First-principles data

Within PET-OMat-S (machine-learned potential), tetragonal AlGaBaSe4 (P4/nbm, No. 125) is found to have a conventional cell volume (14 atoms) of 423.7 Å³.

monoclinic Ti2SrBaO6 (Cm, No. 8) was studied in DFT (PBE), where its volume of the conventional unit cell equals 260.6 Å³ and its number of atoms in the cell equals 20.

triclinic Mn5SO12H8 (P-1, No. 2) was studied in r2SCAN+U, where its cell volume V (Z = 2) equals 519.5 Å³.

Within DFT (r2SCAN), Pt4Rh6LiAu (I4/mmm) is found to have a unit cell volume of 346.1 Å³ and a number of atoms in the cell of 24.

Within DFT (r2SCAN), cubic CuNaO2 (Fd-3m, No. 227) is found to have a unit cell volume of 634.9 Å³ and a number of formula units Z of 16.

Within PBEsol+U, tetragonal Cu2BaO2 (I41/amd, No. 141) is found to have a volume of the unit cell (20 atoms) of 318.0 Å³.

tetragonal Mo8SiGe3 (P422, No. 89) was studied in hybrid DFT (HSE06), where its volume of the conventional unit cell (12 atoms) equals 178.5 Å³.

AuGaS2 (P42/m) was studied in PBEsol+D3(BJ) (remark: doubtful: it relaxed to a cell whose proportions differ from the given one's by over 8%), where its volume of the conventional unit cell (Z = 2) equals 189.4 Å³ and its volume per atom equals 23.68 Å³.

InGa5Bi6 (C2/m) was studied in DFT (PBEsol), where its volume of the unit cell (24 atoms) equals 613.7 Å³.

cubic LaKCs2F6 (Fm-3m, No. 225) was studied in DFT (PBEsol), where its unit cell volume (40 atoms) equals 900.6 Å³.

tetragonal ZnLaPO (P4/nmm, No. 129) was studied in hybrid DFT (HSE06), where its volume of the unit cell (8 atoms) equals 145.6 Å³.

monoclinic Ta2PtTe6 (C2/m, No. 12) was studied in rVV10, where its conventional cell volume equals 512.2 Å³ and its number of atoms in the cell equals 18.